{"compound": "HfBe2", "space_group": "P6/mmm", "method": "r2SCAN meta-GGA", "cell volume (3 atoms) [Å³]": 39.15}
{"compound": "tetragonal LaVN2", "space_group": "P4/nmm", "method": "DFT (PBE)", "unit cell volume [Å³]": 109.5, "number of atoms in the cell": 8}
{"compound": "Sn3GeSe4", "space_group": "R3m", "method": "PET-MAD-S 1.6 (machine-learned potential)", "volume of the unit cell (hexagonal axes) [Å³]": 680.1, "number of atoms in the cell": 24, "volume per atom [Å³]": 28.34}
{"compound": "K2Hg3Si2S8", "space_group": "C2", "method": "DFT (PBEsol)", "unit cell volume (Z = 2) [Å³]": 751.2}
{"compound": "tetragonal BaAu4ZnIn", "space_group": "I-4m2", "method": "DFT (PBEsol)", "unit-cell volume (Z = 2) [Å³]": 287.1}
{"compound": "Ba3RhAs3", "space_group": "C2/m", "method": "r2SCAN meta-GGA", "cell volume V (Z = 20) [Å³]": 4396}
{"compound": "monoclinic Na2V6O15", "space_group": "Cm", "method": "PBE+U", "cell volume V [Å³]": 606.3, "number of formula units Z": 2, "volume per atom [Å³]": 13.18}
{"compound": "monoclinic YBi3O4S2", "space_group": "Cm", "method": "rev-vdW-DF2", "cell volume (20 atoms) [Å³]": 349.6, "volume per atom [Å³]": 17.48}
{"compound": "tetragonal YMn2Ge2", "space_group": "I4/mmm", "method": "r2SCAN meta-GGA", "unit cell volume [Å³]": 183.1, "number of formula units Z": 2, "volume per atom [Å³]": 18.31}
{"compound": "C2H4Sb4", "space_group": "P21/c", "method": "vdW-DF-cx", "unit cell volume [Å³]": 720.4, "number of formula units Z": 4}
{"compound": "triclinic C16H11BrO", "space_group": "P1", "method": "r²SCAN+rVV10", "unit cell volume (29 atoms) [Å³]": 293.4}
{"compound": "Ca3Mg3TlIn2Si3SbAs2", "space_group": "P31m", "method": "r2SCAN meta-GGA", "cell volume V (15 atoms) [Å³]": 372.4}
{"compound": "rhombohedral LaGaF", "space_group": "R-3m", "method": "r²SCAN+rVV10", "unit cell volume (hexagonal axes, Z = 6) [Å³]": 365.0, "volume per atom [Å³]": 20.28}
{"compound": "tetragonal NbRu2Fe", "space_group": "P4/mmm", "method": "DFT (PBEsol)", "cell volume V (Z = 1) [Å³]": 56.62, "volume per atom [Å³]": 14.15}
{"compound": "Co5ZnAl4", "space_group": "P4/mmm", "method": "r2SCAN meta-GGA", "volume of the unit cell [Å³]": 114.3, "number of atoms in the cell": 10}
{"compound": "orthorhombic Sr2HfNbO6", "space_group": "Pmmm", "method": "MACE-MPA-0 (machine-learned potential)", "volume of the conventional unit cell [Å³]": 139.3, "number of atoms in the cell": 10}
{"compound": "orthorhombic Sr(OH)2", "space_group": "Pnma", "method": "r2SCAN meta-GGA", "unit cell volume (Z = 4) [Å³]": 232.6, "volume per atom [Å³]": 11.63}
{"compound": "trigonal Mg2NiO3", "space_group": "P-3m1", "method": "rigid-ion Morse (force field)", "cell volume V [Å³]": 56.48, "number of atoms in the cell": 6, "volume per atom [Å³]": 9.413}
{"compound": "orthorhombic Rb2AgVTe4", "space_group": "Fddd", "method": "DFT (PBE)", "conventional cell volume [Å³]": 2460, "number of formula units Z": 8, "volume per atom [Å³]": 38.44}
{"compound": "titanite (CaTiSiO5)", "space_group": "C2/c", "method": "r²SCAN+D3(BJ)-ATM", "unit cell volume [Å³]": 365.1, "number of formula units Z": 4, "volume per atom [Å³]": 11.41}
{"compound": "monoclinic W3NbSi8", "space_group": "P2/m", "method": "DFT (PBEsol)", "volume of the conventional unit cell [Å³]": 163.8, "number of atoms in the cell": 12, "volume per atom [Å³]": 13.65}
{"compound": "hexagonal LiIO3", "space_group": "P6_3", "method": "HSEsol", "unit cell volume (Z = 2) [Å³]": 127.5}
{"compound": "trigonal PbZnSe2", "space_group": "P3m1", "method": "PET-OMAD-S (machine-learned potential)", "unit cell volume [Å³]": 116.4, "number of formula units Z": 1}
{"compound": "monoclinic K2ZrClI3Br2", "space_group": "Cm", "method": "HSE06 hybrid DFT", "remark": "doubtful: this method may have relaxed the cell to another structure than the given one", "unit cell volume [Å³]": 725.1, "number of atoms in the cell": 18}
{"compound": "Bi2S3", "space_group": "P21/m", "method": "PET-OMat-S (machine-learned potential)", "volume of the conventional unit cell [Å³]": 299.2, "number of formula units Z": 2, "volume per atom [Å³]": 29.92}
{"compound": "orthorhombic Ti3Co", "space_group": "Imm2", "method": "DFT (PBEsol)", "volume of the unit cell (8 atoms) [Å³]": 118.7}
{"compound": "tetragonal HfTi2InC", "space_group": "P4/mmm", "method": "r²SCAN+SOC", "cell volume V (Z = 1) [Å³]": 80.99, "volume per atom [Å³]": 16.20}
{"compound": "rhombohedral FrDy2AlO5", "space_group": "R32", "method": "r2SCAN meta-GGA", "conventional cell volume (hexagonal axes, Z = 24) [Å³]": 3372}
{"compound": "orthorhombic Sr2Mg2SiGe", "space_group": "Pmc2_1", "method": "PET-OMAD-S (machine-learned potential)", "cell volume V [Å³]": 298.7, "number of formula units Z": 2, "volume per atom [Å³]": 24.89}
{"compound": "green phase BaYb2CuO5", "method": "BLYP", "unit cell volume [Å³]": 518.4, "number of atoms in the cell": 36}
{"compound": "SbBS", "space_group": "R-3m", "method": "rVV10", "unit cell volume (hexagonal axes, Z = 6) [Å³]": 329.9}
{"compound": "Cu2CdSiSeS3", "space_group": "Cm", "method": "r²SCANh", "volume of the conventional unit cell [Å³]": 317.9, "number of formula units Z": 2}